{"compound": "CdInAsS", "space_group": "R3m", "method": "strained cells' levels (r2SCAN, without spin-orbit coupling)", "holes' deformation potential [eV]": 2.8}